C2H9N9O in P-1, #2; r²SCAN+rVV10; Bader partial charge averaged over C sites 1.83 e; Bader partial charge averaged over H sites 0.47 e; Bader partial charge averaged over O sites -1.30 e; Bader partial charge averaged over N sites -0.73 e
ZnAgTi2 in P4/mmm, #123; r²SCAN; Bader partial charge averaged over Ti sites 1.03 e; Bader partial charge averaged over Ag sites -0.99 e; Bader partial charge averaged over Zn sites -1.06 e
V3S2 in I4/mmm, #139; r²SCAN+rVV10; Bader partial charge averaged over V sites 0.73 e; Bader partial charge averaged over S sites -1.09 e
La4FeZn in C2/c; r²SCAN; Bader partial charge averaged over La sites 0.71 e; Bader partial charge averaged over Fe sites -1.35 e; Bader partial charge averaged over Zn sites -1.48 e
Gd2ZnS2O14Te2 in P-1, #2; r²SCAN; Bader partial charge averaged over Gd sites 2.29 e; Bader partial charge averaged over Zn sites 1.42 e; Bader partial charge averaged over Te sites 2.41 e; Bader partial charge averaged over S sites 4.09 e; Bader partial charge averaged over O sites -1.36 e
BiCa2F in P4/nmm, #129; r²SCAN; Bader partial charge averaged over Ca sites 1.47 e; Bader partial charge averaged over Bi sites -2.01 e; Bader partial charge averaged over F sites -0.93 e
Cu2Pt5Pd2 in C2/m, #12; r²SCAN; Bader partial charge averaged over Pd sites 0.04 e; Bader partial charge averaged over Pt sites -0.18 e; Bader partial charge averaged over Cu sites 0.40 e
DyAgSb2 in P4/nmm; r²SCAN; Bader partial charge averaged over Dy sites 1.60 e; Bader partial charge averaged over Ag sites -0.14 e; Bader partial charge averaged over Sb sites -0.73 e